First-principles data

At the r²SCAN level, Na$_{2}$Pd$_{3}$In (space group R-3m) shows an In-site field-gradient asymmetry parameter of 0.00, a size of the In NMR quadrupolar coupling C$_{Q}$ of 386 MHz and a max. NQR freq. (In) of 64.4 MHz.

At the r2SCAN+rVV10 level, InMo$_{3}$Te$_{3}$ (space group P6$_{3}$/m) shows a Te-site field-gradient asymmetry parameter of 0.98.